| Compound | Symmetry | System | Theory | V(host + one Cu atom) − V(host) [Å^3] | Total magnetic moment of the cell with one extra Cu atom relative to the pristine cell [Bohr magnetons] |
|---|---|---|---|---|---|
| cubic Mg2Ti3Se8 | P213, #198 | Cu(i) | r²SCAN+rVV10 | 1.3 | 0.78 |